According to r²SCAN, Sc$_{4}$HfN$_{4}$ [R$\bar{3}$m] has a bulk modulus of 165 GPa.
At the r²SCAN level, Ni5Ir2Zn [Fmm2] shows a bulk modulus of 229 GPa.
At the r²SCAN level, Pd$_{3}$Ag$_{3}$Au$_{2}$ [Immm] shows a bulk modulus of 143 GPa.
At the r²SCAN level, Ca8PdAu5 [I-4] shows a bulk modulus of 44 GPa.
At the r²SCAN level, LaNiZn [C2/m] shows a bulk modulus of 61 GPa.
According to r²SCAN, Au2NbVS4 [P-6m2] has a bulk modulus of 98 GPa.
At the r²SCAN level, Ba$_{2}$PdPtGa$_{6}$ [R$\bar{3}$m] shows a bulk modulus of 74 GPa.
At the GGA-PBEsol level, ZrTa2MoB4 [Pmm2] shows a bulk modulus of 271 GPa.
At the SevenNet-l3i5 (machine-learned potential) level, Cu2TlAlSe2S2 [P1] shows a bulk modulus of 63 GPa.
At the GGA-PBEsol level, CaPb4S5 [I4/m] shows a bulk modulus of 60 GPa.
At the GGA-PBEsol level, Ti$_{3}$ZnN$_{2}$ [P6$_{3}$/mmc] shows a bulk modulus of 177 GPa.
At the r²SCAN+rVV10 level, Hg$_{2}$(H$_{4}$TeO$_{6}$)(H$_{6}$TeO$_{6}$)·2H$_{2}$O [P$\bar{1}$] shows a bulk modulus of 22 GPa.